First-principles data

formula & space group & system & method & remark & result \\
\hline
TlMn2InBr8 & C2/m, #12 & - & r2SCAN+U+rVV10 & - & band centre from the valence band top (filled shells, In 5s) -6.41 eV; electrons per atom (filled shells, In 5p) 1.5; electrons per atom (filled shells, Br 4p) 5.5; band centre from the valence band top (filled shells, Br 4p) -1.86 eV \\
Tl3VSe4 & I-43m, #217 & Ce_Tl center, optimal growth conditions for forming the defect & r2SCAN+rVV10 with HSE06 band edges & - & formation energy with Fermi level in mid gap 1.34 eV \\
InSc2CSn & P4/mmm, #123 & - & LAK & - & density of states within about 0.2 eV of the Fermi level 0.365 states/eV per atom \\
Y2NiPtO6 & P2_1/c, #14 & - & r2SCAN+U and HSE06 & - & highest polar longitudinal frequency 686 cm-1 \\
Cu2SbSe3 & C2/m, #12 & - & r2SCAN+rVV10 & - & interband ε2 (0.5 eV) 31; interband ε2 (0.75 eV) 13; interband ε2 (1 eV) 5.5; interband ε2 (1.25 eV) 3.4; interband ε2 (1.5 eV) 2.3; interband ε2 (2 eV) 6.9 \\
LaGaTe2 & P2_1/m, #11 & Br_Te center, 2e site at (0.7, 0.25, 0.42), most favorable growth conditions for the defect & r2SCAN+rVV10 with HSE06 band edges & - & formation energy with Fermi level in mid gap 0.66 eV \\
Sr2MnN2 & C2/m, #12 & - & r2SCAN & - & elastic constant (C11) 124 GPa; elastic constant (C12) 39.1 GPa; elastic constant (C13) 35.4 GPa; elastic constant (C22) 153 GPa; elastic constant (C23) 36.9 GPa; elastic constant (C33) 108 GPa \\
HfCuSiAs & P4/nmm, #129 & electron carriers & r2SCAN + SOC & The undoped crystal's own electrons and holes change the coefficient by 10 μV/K or more up to 10²¹ per cm³ at 300 K, up to 10²¹ at 600 K and up to 10²¹ at 900 K, and the second set's often at heavier doping and lower temperature too. Those values hang on the overlap, and on giving electrons and holes the same relaxation time. r2SCAN can close a real gap & Seebeck coefficient at 600 K (doping 1e+18 per cm³) -14 μV/K; Seebeck coefficient at 600 K (doping 1e+19 per cm³) -14 μV/K; Seebeck coefficient at 600 K (doping 1e+20 per cm³) -13 μV/K; Seebeck coefficient at 600 K (doping 1e+21 per cm³) -9 μV/K \\